First-principles data

niobium oxytrifluoride (NbOF3) (space group #69)
functional: r²SCAN+rVV10
energy above competing phases: 34 meV/atom

Cl4O4S3 (space group #1)
functional: rev-vdW-DF2
energy above competing phases: 97 meV/atom

lithium hexafluoroaluminate (Li3AlF6) (space group #146)
functional: r²SCAN
energy above competing phases: -21 meV/atom

Cu2BeSiSe4 (space group I-42m)
functional: r²SCAN
energy above competing phases: 37 meV/atom